Calculations on the Pd-Ni-Cu compound PdNi4Cu4 in I4/mmm with r2SCAN yield a unit-cell volume of 206.1 Å³, a number of atoms in the cell of 18 and a volume per atom of 11.45 Å³.
Calculations on lanthanum scandium oxide in P2/m with MACE-MPA-0 (machine-learned potential) yield a unit cell volume of 143.4 Å³, a number of formula units Z of 2 and a volume per atom of 14.34 Å³.
Calculations on Ag16Sn7TaTe16Se8 in Pm with r2SCAN+rVV10 yield a unit cell volume (Z = 1) of 1482 Å³ and a volume per atom of 30.87 Å³.
With PBE, we obtain for strontium aluminum germanide (SrAl2Ge2) in P-3m1 a cell volume (5 atoms) of 118.6 Å³.
With r2SCAN+rVV10, we obtain for Bi2Ge2S5 in Pnma a volume of the unit cell (36 atoms) of 839.9 Å³.
With r2SCAN, we obtain for the Dy-Ir-Ga compound Dy2Ir3Ga9 in Cmcm a unit cell volume of 920.6 Å³ and a number of atoms in the cell of 56.
With PET-MAD-S 1.6 (machine-learned potential), we obtain for MgZnGa4O8 in R3m a unit cell volume (hexagonal axes, 42 atoms) of 429.9 Å³.
Calculations on α-cesium monoantimonide with PBE yield a unit-cell volume (Z = 8) of 798.7 Å³ and a volume per atom of 49.92 Å³.
With PBE0, we obtain for Ru2Si3 in Pbcn a unit-cell volume of 540.0 Å³, a number of formula units Z of 8 and a volume per atom of 13.50 Å³.
Calculations on zincochromite (zinc chromite) with r2SCAN yield a cell volume of 576.8 Å³, a number of formula units Z of 8 and a volume per atom of 10.30 Å³.
Calculations on In2GaAlP4 in Pmm2 with PBE yield a volume of the conventional unit cell (8 atoms) of 187.9 Å³ and a volume per atom of 23.48 Å³.
Calculations on CdZn4S2Se3 in R3m with PBEsol yield a unit cell volume (hexagonal axes) of 664.4 Å³ and a number of atoms in the cell of 30.
With optPBE-vdW, we obtain for YInGaAlAs4 in Pm a unit cell volume (Z = 1) of 223.1 Å³.
Calculations on Tl2SnSb2S6 in P-3 with r2SCAN+rVV10 yield a unit-cell volume (Z = 1) of 295.0 Å³.
Calculations on cesium manganese sulfide (Cs2Mn3S4) in Ibam with r2SCAN yield a unit-cell volume (36 atoms) of 954.7 Å³.
With r2SCAN, we obtain for Cd3Zn2Se3Te2 in Cm a volume of the conventional unit cell of 572.2 Å³ and a number of formula units Z of 2.
With MACE-MPA-0 (machine-learned potential), we obtain for gadolinium lutetium oxide (GdLuO3) in P3m1 a unit cell volume (Z = 1) of 67.73 Å³ and a volume per atom of 13.55 Å³.
With r2SCAN, we obtain for the La-Y-Co compound LaY2Co6 in P6/mmm a unit cell volume (9 atoms) of 164.8 Å³.
Calculations on the Mn-Fe-Ni compound MnFe2Ni3 in C2/m with r2SCAN yield a volume of the unit cell (12 atoms) of 139.8 Å³ and a volume per atom of 11.65 Å³.
Calculations on cadmium dichloride in R-3m with rev-vdW-DF2 yield a volume of the conventional unit cell (hexagonal axes, 9 atoms) of 224.0 Å³.
Calculations on CsCuZrS3 in Cmcm with BLYP yield a unit cell volume of 628.3 Å³ and a number of formula units Z of 4.
With r2SCAN, we obtain for strontium palladium arsenide (SrPd2As2) in I4/mmm a volume of the unit cell of 400.8 Å³ and a number of formula units Z of 4.
With r2SCANh, we obtain for Ag13In7Ga7IO28 in P3 a cell volume (Z = 1) of 748.2 Å³.
Calculations on Mo3MnAl2C2 in P3m1 with r2SCAN yield a conventional cell volume of 102.3 Å³ and a number of atoms in the cell of 8.
Calculations on zirconyl sulphate in P4/nmm with r2SCAN yield a volume of the conventional unit cell (14 atoms) of 180.2 Å³.
With EAM (force field), we obtain for the Co-Cu-Pt-Ni compound Co3CuPtNi3 in Fmmm a unit cell volume (Z = 8) of 725.3 Å³ and a volume per atom of 11.33 Å³.
Calculations on the Ti-Zn-Ga compound Ti4ZnGa11 in P4mm with r2SCAN yield a unit cell volume (Z = 1) of 244.8 Å³ and a volume per atom of 15.30 Å³.
Calculations on lutetium tantalum niobium oxide (Lu2TaNbO8) in I-4 with AM05 yield a cell volume (24 atoms) of 283.5 Å³.
Calculations on K2BaSbH in P4/mmm with HSEsol yield a cell volume of 151.6 Å³, a number of atoms in the cell of 5 and a volume per atom of 30.32 Å³.
With r2SCAN+U, we obtain for cesium iron oxide (CsFeO2) in I-42d a unit cell volume (16 atoms) of 296.6 Å³.
Calculations on rock-salt burnt lime with PBE yield a volume of the conventional unit cell of 113.3 Å³, a number of formula units Z of 4 and a volume per atom of 14.17 Å³.
With PBEsol, we obtain for beta-K2SO4-type dibarium silicate a volume of the unit cell (28 atoms) of 437.4 Å³ and a volume per atom of 15.62 Å³.